Calculated properties

With r²SCAN, we obtain for Ti5Mn4Ru [P4/mmm] a cell volume of 139.3 Å³ and a number of atoms in the cell of 10.
Calculations on Li2 Mg2 O5 [#164] with r²SCAN+rVV10 yield a volume of the conventional unit cell of 82.80 Å³, a number of atoms in the cell of 9 and a volume per atom of 9.200 Å³.
With PET-OMat-S (machine-learned potential), we obtain for Hf2N2S [P63/mmc] a cell volume V of 142.6 Å³ and a number of atoms in the cell of 10.
With r²SCAN+rVV10, we obtain for Gd2 Hg1 O4 [#12] a unit cell volume of 427.8 Å³ and a number of atoms in the cell of 28.
With r²SCAN+rVV10, we obtain for C₇H₁₄N₄O₃ [#2] a cell volume V (56 atoms) of 451.9 Å³.
With r²SCAN, we obtain for Ca2BiNbO6 [I4/m] a unit cell volume of 281.8 Å³, a number of formula units Z of 2 and a volume per atom of 14.09 Å³.
With PET-OMat-S (machine-learned potential), we obtain for Cs2LiLuCl6 [Fm-3m] a unit cell volume of 1168 Å³ and a number of atoms in the cell of 40.
With HSE06, we obtain for As1 Cd1 Ga1 S1 [#160] a volume of the conventional unit cell (hexagonal axes, 12 atoms) of 288.8 Å³ and a volume per atom of 24.07 Å³.
Calculations on CaY2Be2P4ON10 [P4bm] with r²SCAN yield a unit-cell volume of 428.4 Å³ and a number of formula units Z of 2.
With PBEsol, we obtain for Al4 Co1 [#87] a volume of the conventional unit cell of 138.9 Å³ and a number of formula units Z of 2.
Calculations on chromium arsenide [#194] with r²SCAN yield a cell volume (Z = 2) of 66.84 Å³.
With r²SCAN, we obtain for ordered Ta₀.₅Nb₁.₅V₃Al [#160] a volume of the conventional unit cell (hexagonal axes) of 546.3 Å³ and a number of atoms in the cell of 36.
Calculations on Ba1 Cu1 Dy2 O5 [#62] with PBE yield a unit cell volume (36 atoms) of 504.4 Å³.
With r²SCAN-L, we obtain for covellite CuS [P63/mmc] a unit cell volume of 204.5 Å³, a number of formula units Z of 6 and a volume per atom of 17.04 Å³.
Calculations on CoBe3Zn2 [R-3m] with r²SCAN yield a cell volume (hexagonal axes) of 180.5 Å³, a number of formula units Z of 3 and a volume per atom of 10.03 Å³.
With r²SCAN+rVV10, we obtain for Gd3O2Cl5 [P21/m] a unit cell volume of 395.0 Å³ and a number of atoms in the cell of 20.